Simulation summary

With r2SCAN, we obtain for KAlGe2O6 (space group P-31m) a Vzz(K) of -3.08 10²¹ V/m², an asymmetry parameter of the electric field gradient at the potassium site of 0.00, a ³⁹K pure quadrupole resonance frequency of 2.25 MHz and a CQ(³⁹K) of 4.49 MHz.